Simulation summary

With phonons alone in PBEsol, with the spins held in order, at 300 K, we obtain for D03 Fe3Co (Fm-3m) an electron MFP for e-ph scattering ℓe-ph(300 K) of 23.4 nm and a phonon-limited electrical resistivity at 300 K of 5.67 μΩ·cm.